| Crystal | Space group | Theory | Remark | Result |
|---|---|---|---|---|
| Heusler TiPd2Sn | - | r2SCAN meta-GGA | - | volume of the unit cell 264.4 Å³; number of atoms in the cell 16 |
| Zr2NbSiO8 | No. 65 | DFT (PBE) | - | volume of the unit cell (24 atoms) 275.8 Å³ |
| Mg2HgI6 (magnesium mercury iodide) | No. 2 | HSE06 hybrid DFT | - | volume of the unit cell (Z = 1) 458.5 Å³ |
| OsGaO4 (osmium gallium oxide) | No. 14 | DFT (PBEsol) | - | volume of the unit cell 125.2 Å³; number of atoms in the cell 12; volume per atom 10.43 Å³ |
| NaSrPaZrO6 | P21 | r2SCAN meta-GGA | - | volume of the unit cell 286.2 Å³; number of formula units Z 2; volume per atom 14.31 Å³ |
| VO (vanadium oxide) | No. 216 | revTPSS | not the ground state | volume of the unit cell 96.00 Å³; number of formula units Z 4 |
| NaLaSn2O6 (sodium lanthanum tin oxide) | No. 121 | SevenNet-0 (machine-learned potential) | - | volume of the unit cell 266.2 Å³; number of formula units Z 2; volume per atom 13.31 Å³ |
| C14H4F6N4 | No. 2 | r²SCAN+D3(BJ) | - | volume of the unit cell 301.3 Å³; number of atoms in the cell 28 |
| Au-In compound AuIn | No. 221 | HSE06 hybrid DFT | - | volume of the unit cell 41.66 Å³; number of atoms in the cell 2 |
| PrAu2Si2 (praseodymium gold silicide) | No. 139 | DFT (PBEsol) | - | volume of the unit cell 185.1 Å³; number of formula units Z 2 |
| La2AsBr2 | No. 164 | r²SCAN+rVV10 | - | volume of the unit cell 161.8 Å³; number of atoms in the cell 5 |
| LiSrAlIn2P4 | No. 111 | DFT (PBEsol) | - | volume of the unit cell (Z = 1) 220.1 Å³ |
| Ni-Au-Sn-Pb compound Ni6Au2SnPb11 | No. 6 | MACE-MPA-0 (machine-learned potential) | - | volume of the unit cell (Z = 1) 464.8 Å³; volume per atom 23.24 Å³ |
| PbCu2GeS4 | No. 152 | HSE06 hybrid DFT | - | volume of the unit cell 507.1 Å³; number of formula units Z 3; volume per atom 21.13 Å³ |
| Bi2InGaO6 (bismuth indium gallium oxide) | No. 187 | DFT-LDA | - | volume of the unit cell 141.6 Å³; number of formula units Z 1 |
| β-SnS | Cmcm | rev-vdW-DF2 | - | volume of the unit cell 192.9 Å³; number of atoms in the cell 8 |
| In3P2As | P3m1 | DFT (PBE) | - | volume of the unit cell 166.1 Å³; number of atoms in the cell 6 |
| ordered InSe0.75S0.25 | No. 6 | MACE-MPA-0+D3(BJ) (machine-learned potential) | - | volume of the unit cell 235.4 Å³; number of atoms in the cell 8; volume per atom 29.42 Å³ |
| AgBS2 | No. 161 | r2SCAN meta-GGA | - | volume of the unit cell (hexagonal axes, 72 atoms) 1526 Å³ |
| Ti5Cu | Cmmm | PET-OMat-S (machine-learned potential) | - | volume of the unit cell (Z = 2) 194.9 Å³; volume per atom 16.24 Å³ |
| Y6NiC3 | P-3m1 | r2SCAN meta-GGA | - | volume of the unit cell (20 atoms) 438.2 Å³ |
| KCaAs | Pnma | r²SCAN+rVV10 | - | volume of the unit cell (Z = 4) 358.8 Å³; volume per atom 29.90 Å³ |
| BaI2 (barium iodide) | No. 136 | r2SCAN meta-GGA | - | volume of the unit cell 341.8 Å³; number of formula units Z 2; volume per atom 56.97 Å³ |
| Co3CuN (cobalt copper nitride) | No. 221 | r2SCAN meta-GGA | - | volume of the unit cell (Z = 1) 51.63 Å³; volume per atom 10.33 Å³ |
| SrAg2GeS2Se2 | No. 18 | r2SCAN meta-GGA | - | volume of the unit cell (16 atoms) 388.8 Å³ |
| Lu2SnS4 | Fd-3m | r²SCAN+rVV10 | - | volume of the unit cell (Z = 8) 1453 Å³ |
| Ga3Li | Pm-3m | PET-OMat-S (machine-learned potential) | - | volume of the unit cell 67.67 Å³; number of atoms in the cell 4 |
| KInS2 | C2/c | rev-vdW-DF2 | - | volume of the unit cell (64 atoms) 1796 Å³; volume per atom 28.07 Å³ |
| Hf-Pd-Al compound HfPd5Al4 | No. 123 | r²SCAN+SOC | - | volume of the unit cell 149.1 Å³; number of atoms in the cell 10 |
| RhSe2 | Pnma | r2SCAN meta-GGA | - | volume of the unit cell (Z = 8) 471.8 Å³ |
| LuSnO (lutetium tin oxide) | No. 129 | DFT (PBEsol) | - | volume of the unit cell 112.3 Å³; number of formula units Z 2 |
| RaSrPd2O6 (radium strontium palladium oxide) | No. 156 | HSE06 hybrid DFT | - | volume of the unit cell (Z = 1) 150.7 Å³ |